Calculated properties

crystal, symmetry, functional, unit cell volume [Å³], number of formula units Z, volume per atom [Å³]
CuGeO2, P4/nmm, PBEsol+U, 111.0, 2, 13.88